{"compound": "GdAgGe", "space_group": "P-62m", "method": "B3LYP", "Debye temp. [K]": 275}